Al<sub>3</sub>B<sub>2</sub>P<sub>3</sub>As<sub>2</sub> (R3m) by optB86b-vdW (remark: doubtful: it includes the strain energy of another functional's geometry) -> ΔH<sub>f</sub> -0.23 eV/atom
Sc<sub>8</sub>PdAg<sub>2</sub> (C2/m) by DFT-r2SCAN -> Drude plasma energy ħΩ_p 1.23 eV, Fermi velocity v<sub>F</sub> (rms) 1.56 ×10⁵ m/s, product of resistivity and mean free path 54.7 ×10⁻¹⁶ Ω m², lowest free-carrier plasma energy 0.92 eV, maximum plasma frequency 1.40 eV, resistivity–mean free path product along the best axis 41.9 ×10⁻¹⁶ Ω m²